First-principles data

At the r²SCAN+rVV10 level, rhombohedral CdSO4 (cadmium(II) sulfate) (space group R-3, #148) shows a mass per unit volume of 4.67 g cm⁻³, an energy relative to competing phases of 125 meV per atom and a cohesive energy of the solid of 4.09 eV atom⁻¹. Experiment gives CdSO4 (Pmn21) a density of 4.692 g/cm³ (293 K).

At the r2SCAN meta-GGA level, BaMnO2 (space group P3121) shows a calculated minimum direct energy gap of 1.74 eV.

At the AIREBO (force field) level, lonsdaleite (carbon) (space group P6_3/mmc, #194) (-4.5% biaxial strain parallel to (10-10), zero out-of-plane strain) shows an energy relative to the unstrained structure of 110.7 meV per atom and a mean in-plane normal stress in the tension-positive convention of -78.33 GPa.

At the r2SCAN meta-GGA level, Na2Hf2Sb2O (space group I4/mmm) shows a net spin moment of 0.00 Bohr magnetons per atom.